First-principles data

- intermetallic Mn4Pd2AlBi (Cm): revPBE (remark: not the ground state) unit-cell volume (Z = 2) 270.1 Å³
- indium aluminum telluride (In2AlTe4) (I-42m): r2SCAN (remark: doubtful: it relaxed to a cell whose proportions differ from the given one's by over 8%) volume of the unit cell 509.9 Å³, number of atoms in the cell 14, volume per atom 36.42 Å³
- barium cadmium chloride (BaCdCl4) (I4_1/a): r2SCAN+rVV10 cell volume (24 atoms) 702.0 Å³
- intermetallic Y2Cu17 (R-3m): r2SCAN cell volume V (hexagonal axes, 57 atoms) 763.8 Å³
- W3O6(P2O7) (Amm2): r2SCAN+rVV10 unit-cell volume (Z = 4) 990.7 Å³
- cubic Laves phase ZrNi2: PBEsol unit cell volume (Z = 8) 325.3 Å³, volume per atom 13.55 Å³
- lanthanum niobium oxide (La3NbO7) (Pnma): HSE06 volume of the conventional unit cell (44 atoms) 665.3 Å³
- WZn12 (Im-3): PET-OMat-S (machine-learned potential) unit-cell volume 412.7 Å³, number of formula units Z 2